Simulation summary

crystal; symmetry; functional; remark; result
Zn₂InY₃; P4/mmm, No. 123; PET-MAD-S 1.6 (machine-learned potential); -; volume of the conventional unit cell (Z = 1) 143.8 Å³
Sc₂LaBaO₆; Fm-3m, No. 225; OFR2; -; "unit cell volume (Z = 4) 547.0 Å³; volume per atom 13.68 Å³"
VGaBa₂O₆; Fm-3m, No. 225; HSE06; -; "unit cell volume (40 atoms) 487.1 Å³; volume per atom 12.18 Å³"
ZnMg₃Se₄; P-43m, No. 215; r²SCAN; -; "unit-cell volume 202.4 Å³; number of formula units Z 1"
NbV4Rh; F-43m; PET-MAD-S 1.6 (machine-learned potential); -; unit-cell volume (Z = 4) 338.5 Å³
Al₄In; R-3m, No. 166; r²SCAN; -; "conventional cell volume (hexagonal axes) 1646 Å³; number of formula units Z 18"
wurtzite indium(III) arsenide; -; GFN1-xTB (tight binding); -; unit cell volume (4 atoms) 112.4 Å³
Mo₂NiO₆; Pnnm, No. 58; r2SCAN+U; -; "conventional cell volume (Z = 2) 197.8 Å³; volume per atom 10.99 Å³"
BeFeRbAs₂; P4₂/mmc, No. 131; r2SCAN+rVV10; -; "unit cell volume 215.7 Å³; number of atoms in the cell 10"
InLuC₃N₆; R3, No. 146; HSE06; -; "cell volume V (hexagonal axes) 488.7 Å³; number of formula units Z 3"
YAg2; I4/mmm; PBE+D3; -; volume of the unit cell (6 atoms) 124.2 Å³
Sr2Ag2Sn3; C2/m; r²SCAN; -; "cell volume 383.7 Å³; number of atoms in the cell 14"
RhCrV₃Ta; Pm, No. 6; r²SCAN; -; "cell volume 82.73 Å³; number of atoms in the cell 6"
Ca₃BC₁₇; Amm2, No. 38; r²SCAN; -; volume of the conventional unit cell (42 atoms) 442.7 Å³
GaZnMn₆N₂; Fm-3m, No. 225; LDA; -; unit cell volume (Z = 4) 402.7 Å³
VKCl₂F₂; Cmmm, No. 65; r2SCAN+U; -; unit cell volume (Z = 4) 488.9 Å³
InScSe₂; R-3m, No. 166; HSEsol; -; "volume of the unit cell (hexagonal axes) 295.3 Å³; number of formula units Z 3"
antifluorite dipotassium telluride; -; PET-OMAD-S+D3(BJ) (machine-learned potential); -; "cell volume 494.7 Å³; number of formula units Z 4"
CuIrMn₂Sb₂; I-42d, No. 122; r²SCAN; -; "unit cell volume (Z = 4) 452.4 Å³; volume per atom 18.85 Å³"
Bi₂LiK; P4/mmm, No. 123; r²SCAN; -; "cell volume 115.4 Å³; number of formula units Z 1; volume per atom 28.86 Å³"
Ruddlesden-Popper HfSr₂O₄; -; r²SCAN; -; conventional cell volume (Z = 2) 212.3 Å³
Fe₂LaMgSb₂; P-3m1, No. 164; r²SCAN; doubtful; "cell volume 130.2 Å³; number of atoms in the cell 6"
Ba₂RaCl₆; P-62m, No. 189; r2SCAN+rVV10; -; "unit cell volume 266.9 Å³; number of atoms in the cell 9"
Au₃WMg₂; P4/mmm, No. 123; r2SCAN+D3(BJ); -; "unit cell volume 99.22 Å³; number of atoms in the cell 6"